{"formula": "Zn2SSe", "sg": "R3m", "xc": "PBEsol+D3(BJ)", "cell volume V (hexagonal axes) [Å³]": 249.2, "number of formula units Z": 3}
{"formula": "cubic GeSe", "xc": "MACE-MPA-0 (machine-learned potential)", "cell volume V (8 atoms) [Å³]": 181.5, "volume per atom [Å³]": 22.69}
{"formula": "InGa5As6", "sg": "Cm", "xc": "GFN1-xTB (tight binding)", "cell volume V (Z = 2) [Å³]": 580.5, "volume per atom [Å³]": 24.19}
{"formula": "V3Zn", "sg": "Pm-3n", "xc": "r2SCAN meta-GGA", "cell volume V (Z = 2) [Å³]": 110.2}
{"formula": "CoInSb", "sg": "F-43m", "xc": "DFT-LDA", "cell volume V [Å³]": 221.5, "number of atoms in the cell": 12}
{"formula": "skutterudite-type NiP3", "xc": "SevenNet-l3i5 (machine-learned potential)", "cell volume V (32 atoms) [Å³]": 478.4}
{"formula": "Sc2IrPd", "sg": "P4/mmm", "xc": "MACE-MPA-0 (machine-learned potential)", "cell volume V (Z = 1) [Å³]": 69.81}
{"formula": "PdNiSi2", "sg": "Pmn21", "xc": "GGA-PBEsol", "cell volume V (Z = 2) [Å³]": 106.1}
{"formula": "Sr2GaAlTe5", "sg": "Cmc21", "xc": "r²SCAN+rVV10", "cell volume V [Å³]": 1136, "number of formula units Z": 4}
{"formula": "SrPt2GaSn", "sg": "P21/m", "xc": "r2SCAN meta-GGA", "cell volume V [Å³]": 217.0, "number of formula units Z": 2}
{"formula": "MgY2ScN", "sg": "P4/mmm", "xc": "r2SCAN meta-GGA", "cell volume V [Å³]": 107.9, "number of formula units Z": 1}
{"formula": "ErPt2", "sg": "Fd-3m", "xc": "r2SCAN meta-GGA", "cell volume V (Z = 8) [Å³]": 438.7}
{"formula": "rock-salt ZrN", "xc": "MACE-MPA-0 (machine-learned potential)", "cell volume V [Å³]": 97.94, "number of formula units Z": 4}
{"formula": "Co2Ni2Cu", "sg": "P-3m1", "xc": "GGA-PBEsol", "cell volume V [Å³]": 52.73, "number of formula units Z": 1}
{"formula": "HfZrN2", "sg": "P4/mmm", "xc": "MACE-MPA-0 (machine-learned potential)", "cell volume V [Å³]": 47.76, "number of formula units Z": 1}
{"formula": "TiN", "xc": "r²SCAN+SOC", "cell volume V (8 atoms) [Å³]": 76.25, "volume per atom [Å³]": 9.531}